[PBE] ScCrZrO5 (space group Cmc21): volume = 13.0 Å³ per atom
[r2SCAN+U] tetragonal cerium cobalt protactinium oxide (CeCoPa2O8) (space group #134): volume = 12.6 Å³ per atom